First-principles data

lanthanum nickel ruthenium boride LaNiRuB₂ (#119), (103) surface, Ni-terminated, with LaB₂ beneath and, on the other side, Ru-terminated, with LaB₂ beneath | r²SCAN | mean E_surf: 1.71 J/m2 | average isotropic surface stress (positive = tensile): 0.6 N/m
AlInAs₂(112) (P4̄m2) [zincblende (110)] on an InGaN₂(100) (Pmc2₁) [wurtzite (11-20)] substrate | r2SCAN+rVV10 with HSE06 band edges | VBO (AlInAs₂ relative to InGaN₂): 0.99 eV | CBO (AlInAs₂ relative to InGaN₂): 0.79 eV
copper gallium aluminum selenide Cu₃GaAl₂Se₆ (#5), (111) surface, terminated by 3 Se, with Ga₂Al, 3 Se and 3 Al beneath, from the bulk band edges | HSE | surface electron affinity (EA): 3.9 eV
ordered Mo₀.₇₅W₀.₂₅ (#225) | PBEsol+DMFT | maximum PM-phase persistent d-shell moment: 0.081 Bohr magnetons | largest unscreened (instantaneous) d-shell local moment: 1.746 Bohr magnetons | ratio of the quasiparticle effective mass to the band mass: 1.073